According to r²SCAN, AlMn (P4/nmm) has a R(450 nm) of 48 %, a R(550 nm) of 52 %, a R(633 nm) of 58 % and a R(650 nm) of 59 %.
According to r²SCAN, Mn₃O₂Sb₂Sr₂(1 1 4) (I4/mmm) (terminated by a half layer of Mn, with SrSb beneath) has a workfunction of 3.34 eV.
According to r²SCAN+U, Sr2MnO4 (I4/mmm) has an E_hull of 0.0 meV atom⁻¹ and a density ρ of 5.45 g/cm3.
According to BLYP, wolframite-type FeO₄V has a magnetic moment of 0.83 μB per atom.